{"formula": "hexagonal Au₂ScHgSi₂", "sg": "P-6m2, No. 187", "xc": "DFT (PBEsol)", "volume of the unit cell [Å³]": 107.2, "number of atoms in the cell": 6, "volume per atom [Å³]": 17.86}
{"formula": "cubic Ti₄P₃", "sg": "I-43d, No. 220", "xc": "DFT (r2SCAN)", "volume of the unit cell [Å³]": 407.1, "number of formula units Z": 4, "volume per atom [Å³]": 14.54}
{"formula": "monoclinic In₂Fe₈ZrHf₅", "sg": "C2/m, No. 12", "xc": "PET-OMat-S (machine-learned potential)", "volume of the unit cell [Å³]": 488.0, "number of formula units Z": 2}
{"formula": "orthorhombic Pt₄ScMgGe₂", "sg": "Amm2, No. 38", "xc": "DFT (PBEsol)", "volume of the unit cell (Z = 2) [Å³]": 258.9}
{"formula": "double perovskite cesium sodium iron chloride", "sg": "Fm-3m, No. 225", "xc": "BLYP", "volume of the unit cell [Å³]": 1235, "number of formula units Z": 4}
{"formula": "Lu3Zn2Ga", "sg": "P4/mmm", "xc": "DFT (r2SCAN)", "volume of the unit cell [Å³]": 124.4, "number of formula units Z": 1}
{"formula": "U2ReAl3", "sg": "P63/mmc", "xc": "DFT (PBEsol)", "volume of the unit cell [Å³]": 212.4, "number of formula units Z": 2}
{"formula": "orthorhombic Sc₂PbSe₄", "sg": "Pnma, No. 62", "xc": "r2SCAN+rVV10", "volume of the unit cell [Å³]": 682.4, "number of formula units Z": 4, "volume per atom [Å³]": 24.37}